Task: estimate the PBEsol result for SnCdSe2 [P4/mmm, tetragonal].
Answer: unit cell volume (4 atoms) 96.97 Å³

Q: What does PBEsol give for Co2Al2Ge [P-3m1, trigonal]?
A: The unit cell volume is 66.32 Å³ and the number of atoms in the cell is 5.